Co2FeCrP2 [P-62m, no. 189]; PET-OMat-S (machine-learned potential); volume of the unit cell 199.0 Å³; number of formula units Z 3
GaAlZn8Ti10 [I4/mmm, no. 139]; GGA-PBEsol; volume of the unit cell 596.9 Å³; number of formula units Z 2; volume per atom 14.92 Å³
Nb3B4 [Immm, no. 71]; PET-OMat-S (machine-learned potential); volume of the unit cell (Z = 2) 148.6 Å³
SnGaSr [P63/mmc, no. 194]; vdW-DF-C09; volume of the unit cell 333.8 Å³; number of atoms in the cell 12